{"formula": "PdSe2", "sg": "C2/c", "xc": "DFT-r2SCAN", "C46 [GPa]": 3.1}